| formula | space group | measured | functional | result |
|---|---|---|---|---|
| CeAuO | P4/nmm | - | r²SCAN | energy above hull 0.0 meV/atom; cohesive energy 5.78 eV/atom; states at Fermi level 0.62 per eV per atom; unenhanced Sommerfeld coefficient 4.35 mJ/(mol K²); density 10.08 g/cm³; formation energy with spin-orbit coupling -2.353 eV/atom |
| BaSbSe3 | P21/c, no. 14 | - | r²SCAN+rVV10 | energy above hull 106 meV/atom; cohesive energy 3.68 eV/atom; states at Fermi level 0.06 per eV per atom; unenhanced Sommerfeld coefficient 0.65 mJ/(mol K²); density 5.43 g/cm³; formation energy with spin-orbit coupling -1.055 eV/atom |
| TiFeAl5 | P4/mmm | - | r²SCAN | energy above hull 42 meV/atom; cohesive energy 4.22 eV/atom; states at Fermi level 0.42 per eV per atom; unenhanced Sommerfeld coefficient 6.86 mJ/(mol K²); density 3.69 g/cm³ |
| Ti4Nb4Zn | I4/mmm, no. 139 | - | r²SCAN | energy above hull 27 meV/atom; cohesive energy 5.14 eV/atom; states at Fermi level 1.20 per eV per atom; unenhanced Sommerfeld coefficient 25.38 mJ/(mol K²); density 6.84 g/cm³ |
| CaNi6B4 | P-3m1, no. 164 | - | r²SCAN | energy above hull 89 meV/atom; cohesive energy 5.27 eV/atom; states at Fermi level 0.52 per eV per atom; unenhanced Sommerfeld coefficient 13.4 mJ/(mol K²); density 5.62 g/cm³ |
| TaNb3Mo | Cm, no. 8 | - | r²SCAN | energy above hull 38 meV/atom; cohesive energy 6.62 eV/atom; states at Fermi level 1.07 per eV per atom; unenhanced Sommerfeld coefficient 12.65 mJ/(mol K²); density 10.56 g/cm³; formation energy with spin-orbit coupling -0.045 eV/atom |
| RhZnGa4 | I4/mcm | - | r²SCAN | energy above hull 29 meV/atom; cohesive energy 3.33 eV/atom; states at Fermi level 0.38 per eV per atom; unenhanced Sommerfeld coefficient 5.40 mJ/(mol K²); density 7.63 g/cm³ |
| Rb4Hg2O | C2/m | - | r²SCAN | energy above hull 36 meV/atom; cohesive energy 1.53 eV/atom; states at Fermi level 0.27 per eV per atom; unenhanced Sommerfeld coefficient 4.41 mJ/(mol K²); density 4.66 g/cm³; formation energy with spin-orbit coupling -0.568 eV/atom |
| Sc2PtIn | P4/mmm, no. 123 | - | r²SCAN | energy above hull 52 meV/atom; cohesive energy 4.96 eV/atom; states at Fermi level 0.69 per eV per atom; unenhanced Sommerfeld coefficient 6.52 mJ/(mol K²); density 8.23 g/cm³; formation energy with spin-orbit coupling -0.910 eV/atom |
| NiCu2Zn5 | I4/mmm, no. 139 | - | r²SCAN | energy above hull 28 meV/atom; cohesive energy 2.61 eV/atom; states at Fermi level 0.30 per eV per atom; unenhanced Sommerfeld coefficient 5.68 mJ/(mol K²); density 8.51 g/cm³ |
| YbCdGe | P-62m | - | r²SCAN | energy above hull 0.0 meV/atom; cohesive energy 2.93 eV/atom; states at Fermi level 0.15 per eV per atom; unenhanced Sommerfeld coefficient 1.08 mJ/(mol K²); density 8.91 g/cm³; formation energy with spin-orbit coupling -0.599 eV/atom |
| ScAu5 | C2/m, no. 12 | - | r²SCAN | energy above hull 63 meV/atom; cohesive energy 3.95 eV/atom; states at Fermi level 0.38 per eV per atom; unenhanced Sommerfeld coefficient 5.34 mJ/(mol K²); density 15.95 g/cm³; formation energy with spin-orbit coupling -0.432 eV/atom |
| PdAgAu | C2, no. 5 | - | r²SCAN | energy above hull 0.0 meV/atom; cohesive energy 3.58 eV/atom; states at Fermi level 0.30 per eV per atom; unenhanced Sommerfeld coefficient 2.10 mJ/(mol K²); density 13.83 g/cm³; formation energy with spin-orbit coupling -0.120 eV/atom |
| ZrSi2 | P6222, no. 180 | ZrSi2 (orthorhombic, Cmcm): density = 4.88 g/cm³ (theoretical density) | r²SCAN | energy above hull 169 meV/atom; cohesive energy 5.50 eV/atom; states at Fermi level 0.40 per eV per atom; unenhanced Sommerfeld coefficient 2.79 mJ/(mol K²); density 4.91 g/cm³ |
| Rb3NaPd2As2 | Pm | - | r²SCAN+rVV10 | energy above hull 52 meV/atom; cohesive energy 2.76 eV/atom; states at Fermi level 0.48 per eV per atom; unenhanced Sommerfeld coefficient 9.04 mJ/(mol K²); density 4.61 g/cm³ |
| FeCuAl2 | Fm-3m, no. 225 | - | r²SCAN | energy above hull 24 meV/atom; cohesive energy 4.17 eV/atom; states at Fermi level 0.32 per eV per atom; unenhanced Sommerfeld coefficient 3.04 mJ/(mol K²); density 5.72 g/cm³ |
| Ba2CuHfSe5 | Cmc21 | - | r²SCAN+rVV10 | energy above hull 60 meV/atom; cohesive energy 4.80 eV/atom; states at Fermi level 0.42 per eV per atom; unenhanced Sommerfeld coefficient 8.82 mJ/(mol K²); density 6.24 g/cm³; formation energy with spin-orbit coupling -1.605 eV/atom |
| Pt3B | Imm2, no. 44 | - | r²SCAN | energy above hull 60 meV/atom; cohesive energy 5.99 eV/atom; states at Fermi level 0.41 per eV per atom; unenhanced Sommerfeld coefficient 3.88 mJ/(mol K²); density 18.34 g/cm³; formation energy with spin-orbit coupling -0.144 eV/atom |
| Tb2RuB6 | Pbam, no. 55 | - | r²SCAN | energy above hull 0.0 meV/atom; states at Fermi level 0.08 per eV per atom; unenhanced Sommerfeld coefficient 1.80 mJ/(mol K²); density 8.27 g/cm³ |
| Ca3Cd2In | Cmmm, no. 65 | - | r²SCAN | energy above hull 4 meV/atom; cohesive energy 2.25 eV/atom; states at Fermi level 0.54 per eV per atom; unenhanced Sommerfeld coefficient 7.62 mJ/(mol K²); density 4.55 g/cm³ |
| Mg3TiRh4 | R-3m, no. 166 | - | r²SCAN | energy above hull 3 meV/atom; cohesive energy 4.63 eV/atom; states at Fermi level 0.41 per eV per atom; unenhanced Sommerfeld coefficient 7.76 mJ/(mol K²); density 7.56 g/cm³ |
| SrPt2Ga2 | P4/nmm | - | r²SCAN | energy above hull 0.0 meV/atom; cohesive energy 4.70 eV/atom; states at Fermi level 0.48 per eV per atom; unenhanced Sommerfeld coefficient 5.65 mJ/(mol K²); density 10.36 g/cm³; formation energy with spin-orbit coupling -0.907 eV/atom |
| BaSr2GaO | P4/mmm | - | r²SCAN+rVV10 | energy above hull 61 meV/atom; cohesive energy 3.77 eV/atom; states at Fermi level 0.41 per eV per atom; unenhanced Sommerfeld coefficient 4.85 mJ/(mol K²); density 4.69 g/cm³ |
| Ti2Rh3Ge | Cmmm, no. 65 | - | r²SCAN | energy above hull 97 meV/atom; cohesive energy 5.67 eV/atom; states at Fermi level 0.84 per eV per atom; unenhanced Sommerfeld coefficient 11.94 mJ/(mol K²); density 9.16 g/cm³ |